{"formula": "MgHgAs4", "sg": "F222, No. 22", "xc": "r²SCAN", "net magnetization [μB/atom]": 0.00}
{"formula": "Sr2AgCd2V3O12", "sg": "I41/acd, No. 142", "xc": "r²SCAN", "net magnetization [μB/atom]": 0.00}
{"formula": "GdCu3O3", "sg": "P2221, No. 17", "xc": "r²SCAN", "net magnetization [μB/atom]": 0.00}
{"formula": "CaUO4", "sg": "R-3m", "xc": "r²SCAN+rVV10", "net magnetization [μB/atom]": 0.00}